Computed values

When AlPoCl (Pnnm) is calculated with r2SCAN+rVV10, the volume of the conventional unit cell (Z = 4) is 369.4 Å³ and the volume per atom is 30.78 Å³.
When Sr$_2$TiCrO$_6$ (P4/mmm) is calculated with PET-OMat-S (machine-learned potential), the volume of the conventional unit cell is 119.7 Å³ and the number of formula units Z is 1.
When hexagonal La$_2$O$_3$ is calculated with GGA-PBE, the volume of the conventional unit cell is 83.39 Å³, the number of formula units Z is 1 and the volume per atom is 16.68 Å³.
When TlCuMnSe$_2$ (I$\bar{4}$m2) is calculated with r²SCAN, the volume of the conventional unit cell is 228.6 Å³, the number of formula units Z is 2 and the volume per atom is 22.86 Å³.